Computed values

Sr5Cu2F12 [P4/mmm]; r²SCAN+rVV10; magnetic moment per formula unit 0.00 μB
ScHf2Sb [Cmcm]; r²SCAN+rVV10; total magnetic moment 0.00 μB per formula unit